First-principles data

| Compound | Space group | System | Theory | Result |
|---|---|---|---|---|
| CsDyS3Zn | Cmcm | - | r²SCAN+rVV10 | V_zz(Cs) 6.78 ×10²¹ V/m²; EFG asymmetry (Cs) 0.45; magnitude of C_Q(Cs) 0.562 MHz; frequency of the uppermost Cs NQR line 0.118 MHz; V_zz(Zn) -4.69 ×10²¹ V/m²; EFG asymmetry (Zn) 0.05 |
| theta-aluminum(III) oxide | - | vacancy on the Al sublattice paired with interstitial H (V_{Al}–H_{i}) | HSE06 | total magnetisation (charge state 0) 2 Bohr magnetons; total magnetisation (charge state -1) 1 Bohr magnetons; total magnetisation (charge state -2) 0 Bohr magnetons |
| Al3LiSi6 | Pmma | - | r2SCAN | volume per atom 18 Å³/atom |
| B18Ba2Sr | P4/mmm | (113) surface plane, terminated by 9 B over Ba2Sr | r2SCAN | electron work function 3.9 eV |